| formula | space group | case | theory | remark | result |
|---|---|---|---|---|---|
| silver indium sulfide AgIn5S8 | P-42m | - | r²SCAN+rVV10 | - | elastic constant C11 51.3 GPa; elastic constant C12 38.0 GPa; elastic constant C13 25.3 GPa; elastic constant C33 39.9 GPa; elastic constant C44 18.9 GPa; elastic constant C66 32.9 GPa |
| intermetallic Fe2HfAl | P4/mmm | - | r²SCAN | - | magnitude of the spin contribution to the iron magnetic moment in the presence of SOC 2.12 μB |
| Sr2Rh4Ga3Sn | P-4m2 | - | r²SCAN | - | principal EFG component Vzz at the Sr site 0.47 ×10²¹ V/m²; EFG asymmetry (Sr) 0.06; unsigned quadrupole coupling constant (QCC) of Sr 3.47 MHz; maximum strontium nuclear quadrupole resonance (NQR) frequency 0.578 MHz; principal EFG component Vzz at the Sn site -7.45 ×10²¹ V/m²; EFG asymmetry (Sn) 0.00 |
| Be4Te3Se | P-4m2 | lithium dopant on a beryllium site (Li_Be), at (x, y, z) = (0, 0.5, 0.61), Wyckoff 2g | DD-RSH-CAM | - | acceptor ionization energy (-/0) 0.10 eV; trap depth Ec − Et (-/0) 2.81 eV |
| HfZrTiNi2Pd2As4 | Pm | - | r²SCAN | - | electronic DOS at the Fermi energy 0.13 per eV per atom |
| magnesium zirconium titanium oxide MgZrTiO5 | Cmc2_1 | - | GGA-PBEsol | - | bulk modulus K 152 GPa |
| hafnium carbide Hf6C5 | R-3m | niobium dopant on a hafnium site (Nb_Hf) (site 2 of 3), 1-in-18 replacement | SevenNet-0 (machine-learned potential) | doubtful: it relaxed to a cell whose proportions differ from the given one's by over 8% | substitutional energy 0.68 eV |
| lithium cerium zirconium nitride LiCeZr2N4 | Cmcm | - | r²SCAN | - | unscreened plasma frequency 1.04 eV; r.m.s. Fermi speed 1.00 ×10⁵ m/s; bulk resistivity × electron mean free path 67.8 ×10⁻¹⁶ Ω m²; smallest intraband plasma frequency 0.76 eV; largest principal value of ωp 1.36 eV; ρλ product along the best axis 51.3 ×10⁻¹⁶ Ω m² |